Computed values

Within DFT-r2SCAN, UNa2O4 (space group #65) is found to have a distance to the next valence band of 0.58 eV.

The point defect V_Si in X1-La2SiO5 was studied in r²SCAN with HSE06 band edges (remark: further charges may be stable), where its transition level above valence band (+3/+2) equals 0.77 eV, its transition level below conduction band (+3/+2) equals 5.46 eV, its transition level above valence band (+2/0) equals 1.55 eV, its transition level below conduction band (+2/0) equals 4.69 eV, its transition level above valence band (0/-2) equals 2.23 eV and its transition level below conduction band (0/-2) equals 4.01 eV.

Within r²SCAN+rVV10, orthorhombic MgTe2O5 (001)/tetragonal GeO2 (100) is found to have a work of separation of 0.22 J/m², a shortest distance across of 2.82 Å and an interface dipole of -0.68 eV.

Within r²SCAN+rVV10, TiN (001) bonded to Sc2O3 (110) (remark: this method failed a lab check: a work of adhesion's change between two substrates) is found to have a work of separation of 1.60 J/m², a work of adhesion (at most twice the metal's surface energy) of 1.60 J/m² and a contact angle of 96 degrees.

double perovskite ReInSr2O6 was studied in DFT-r2SCAN, where its calculated least direct gap equals 0.29 eV and its calculated band gap with spin-orbit coupling equals 0.11 eV.

Within r²SCAN with HSE06 band edges, Ba on Si's site in alpha-Si3N4 (space group P31c) (site 6c at 0.08 0.51 0) (remark: further charges may be stable) is found to have a transition level above valence band (-1/-2) of 3.20 eV and a transition level below conduction band (-1/-2) of 2.94 eV.

Within r²SCAN shifted to the HSE06 gap, Ag3PdF6 (space group P21/c) is found to have a refractive index at long wavelengths of 2.14, an electronic permittivity of 4.59, a refractive index at 589 nm of 2.87, a birefringence at long wavelengths of 0.141, a birefringence at 589 nm of 0.491 and an onset of direct absorption at 1 per μm of 1.84 eV.

ZrTeSe4 (space group P2/m) was studied in r²SCAN+rVV10, where its bulk modulus equals 32 GPa.

cubic PrB6 (111)/trigonal La2O3 (0001), lattice match 2 was studied in r²SCAN+rVV10, where its shortest distance across equals 1.54 Å and its interface dipole equals 1.08 eV.

SnGeO3 (space group #148) was studied in r²SCAN+rVV10, where its electrons per atom (filled shells, Ge 4p) equals 0.9, its band centre from the valence band top (filled shells, Ge 4p) equals -6.13 eV, its electrons per atom (filled shells, O 2p) equals 5.0 and its band centre from the valence band top (filled shells, O 2p) equals -4.45 eV.

Cs2SiOS2 (space group #2) was studied in r²SCAN+rVV10, where its electrons per atom (filled shells, S 3p) equals 5.0 and its band centre from the valence band top (filled shells, S 3p) equals -1.03 eV.

Within rMS-RPBEl, 1T-TiSe2 (space group #164) (under +3% shear between [1-100] and [0001]) is found to have a density of states within about 0.2 eV of the Fermi level of 0.244 states/eV per atom and a mean Fermi velocity of 3.400 10⁵ m/s.

Within M06-2X, ScNa3Cl6 (space group #148) is found to have a calculated band gap of 8.74 eV.

IrGe (space group #62) was studied in DFT-r2SCAN, where its shear modulus equals 68 GPa and its Young's modulus equals 182 GPa.

spinel CdY2S4 (space group #227) (at a temperature of 600 K) was studied in r²SCAN+rVV10, where its cubic forces at classical thermal displacements percent of harmonic equals 28, its four phonon percent of heat carrying phonons scattering equals 17 and its tunnelling percent of conductivity equals 9.

La3NiGa3Sn2 (space group P-62m) was studied in DFT-r2SCAN, where its interband ε2 (3 eV) equals 16 and its interband ε2 (5 eV) equals 6.9.

Bi2Sr6O11 (space group #1) was studied in DFT-r2SCAN, where its calculated non-polar reference's band gap equals 1.46 eV.

Ba2PdInO6 (space group Fm-3m) was studied in DFT-r2SCAN, where its interband ε2 (3 eV) equals 5.3 and its interband ε2 (5 eV) equals 2.4.

Within DFT-r2SCAN, zircon-type VSmO4 is found to have a quadrupole coupling size (O) of 1.21 MHz and a highest NQR line (O) of 0.340 MHz.

Within DFT-r2SCAN, Y8CoGa2 (space group C2/m) is found to have an elastic constant (C46) of 4.0 GPa.

Within DFT-r2SCAN, ZnAl4 (space group R-3m) is found to have a phonon-limited resistivity at 300 K of 3.4 μΩ cm.

Sn3PdSr (space group #107) was studied in DFT-r2SCAN, where its rms displacement at 298 K (Sr, c) equals 0.141 Å, its rms displacement at 298 K (Sr, perpendicular to c) equals 0.132 Å, its rms displacement at 298 K (Pd, c) equals 0.111 Å, its rms displacement at 298 K (Pd, perpendicular to c) equals 0.111 Å, its rms displacement at 298 K (Sn, c) equals 0.115 Å and its rms displacement at 298 K (Sn, perpendicular to c) equals 0.111 Å.

The (102) surface of Ir2ZnSi (space group P4/mmm) was studied in DFT-r2SCAN, where its adsorption energy of whole H2O in r2SCAN equals -0.38 eV.

Within DFT-r2SCAN, In3Mg2La (space group #194) is found to have a unscreened plasma energy of free electrons of 4.30 eV, a least unscreened plasma energy over polarisations of 3.86 eV, a lowest plasmon of 11.31 eV, a plasmonic quality −ε1/ε2 at 633 nm of 0.64, a sunlight absorbed by an opaque piece of 31 % and a daylight through a 10 nm film of 20 %.